Calculated properties

crystal & space group & method & formation energy from the elements [eV per atom] \\
\hline
NaGe3N4 & Pbca & r2SCAN+rVV10 & -0.32 \\
Sr$_2$MnSbSe$_5$ & No. 36 & r2SCAN+rVV10 & -1.30 \\
Ba2CuWO6 & I4/mmm & r2SCAN+U & -2.50 \\
W$_5$NiIr$_4$ & No. 123 & r2SCAN meta-GGA & -0.20 \\
SrSnF$_6$ & No. 148 & r2SCAN meta-GGA & -3.32 \\
Mg2SCl2 & R-3m & DFT-LDA & -2.08 \\
MgMnSe$_2$ & No. 166 & r2SCAN meta-GGA & -1.17 \\
Y$_2$Ir$_3$PtGe$_4$ & No. 115 & r2SCAN meta-GGA & -0.85 \\